DFT results

LDA predicts that ZrRuI6 (P31m) has an average electron effective mass of 1.05 mₑ.

r2SCAN predicts that Li2TlTaS4 (#121) has an in-plane (ab) electron effective mass of 0.96 mₑ and a me* along c of 1.4 mₑ.

r2SCAN gives Ca2Pd2Ga (#71) an interband imaginary permittivity ε″ at 0.5 eV of 92, an interband imaginary permittivity ε″ at 0.75 eV of 44, an interband imaginary permittivity ε″ at 1 eV of 24, an interband imaginary permittivity ε″ at 1.25 eV of 19, an interband imaginary permittivity ε″ at 1.5 eV of 11 and an interband imaginary permittivity ε″ at 2 eV of 8.3.

r2SCAN predicts that Sc4SbAsSe2 (#10) has an E_f of -1.59 eV/atom.

HSE06 predicts that Y3CuGeSe7 (#173) has a calculated bandgap of 2.06 eV.

r2SCAN+rVV10 gives C2H6ClCuN7 (#14) a shear modulus G of 7.4 GPa, an elastic modulus of 19.2 GPa, a negative ratio of transverse to axial strain of 0.31, a ρ of 2.15 g cm⁻³, a modulus of hydrostatic compression of 16.3 GPa and an A^U of 1.1.

r2SCAN+SOC predicts that BaNpO4(OH)·H2O (P-1) (remark: The undoped crystal's own electrons and holes change the coefficient by 10 μV/K or more up to 10¹⁸ per cm³ at 900 K, and the second set's often at heavier doping and lower temperature too. Those values hang on the gap, and on giving electrons and holes the same relaxation time. r2SCAN usually makes a gap too narrow. HSE06 gives these bands a gap of 3.18 eV; The holes are so heavy that they may hop rather than move in bands, which the calculation assumes) has a largest principal value of the undoped σ/τ tensor at 900 K of 0.0020 ×10¹⁸ per Ω m s, an undoped σ/τ along the second-best conducting axis at 900 K of 0.0011 ×10¹⁸ per Ω m s and a smallest eigenvalue of the σ/τ tensor at zero doping and 900 K of 0.00039 ×10¹⁸ per Ω m s.

r2SCAN predicts that Ba6SrPt (C2/m) has an E_f of -0.23 eV/atom.